Simulation summary

- GaSr$_{3}$Na$_{3}$P$_{4}$ (space group P6$_{3}$mc): r²SCAN+rVV10 avg. on-site spring constant k of Na 35 N/m, avg. on-site spring constant k of Sr 76 N/m, avg. on-site spring constant k of Ga 136 N/m, avg. on-site spring constant k of P 93 N/m
- (001)-oriented CaGeP$_{2}$O$_{8}$ surface (space group C2/m), terminated by a half-occupied layer of Ca over O, from the bulk band edges: r2SCAN surface ionization energy 5.24 eV